First-principles data

SrAg2Sn2 [P4/nmm] | DFT-r2SCAN | EFG V_zz (Sr): 2.06 ×10²¹ V/m² | Sr quadrupolar asymmetry parameter η_Q: 0.00 | absolute value of the nuclear quadrupole coupling constant of strontium: 15.2 MHz | highest zero-field quadrupole resonance frequency of the Sr nuclei: 2.53 MHz
Sc3NiAu2 [P4/mmm] | DFT-r2SCAN | theoretical energy band gap: 0.0 eV
Sr2Ca(BO3)2 [R-3m] | DFT-r2SCAN | in-plane (ab) hole effective mass: 1.1 m_0 | hole mass parallel to the c-axis: 12 m_0
CsRb3K2I6 [C2/m] | r2SCAN+rVV10 | energy above the hull (EAH): 15 meV atom⁻¹ | crystal binding energy relative to isolated atoms: 2.86 eV atom⁻¹ | D_calc: 3.53 g/cc | ΔH_f (incl. SOC): -1.691 eV atom⁻¹
In2Au3As5 [R3m] | MACE-MPA-0 (machine-learned potential) | lowest zone-center optical phonon frequency (negative if imaginary): 17.64 cm-1
ZnO, (H(i)–S(O)) defect complex | DFT-HSE06 | net spin moment at charge +1: 0 μ_B
cubic Laves phase MgCu2 | DFT-r2SCAN | Cu 3d partial density of states at the Fermi level per eV per Cu atom: 0.10
NiCuAl [Cmcm] | DFT-r2SCAN | modulus of rigidity (G): 64.9 GPa | modulus of elasticity in tension: 173 GPa | negative ratio of transverse to axial strain: 0.33 | D_calc: 7.07 g/cc | incompressibility K: 170 GPa | A^U: 5.1